With HSE06, we obtain for rhombohedral Ba2 O6 Ti1 Zr1 in #166 a net moment per formula unit of 0.00 μB.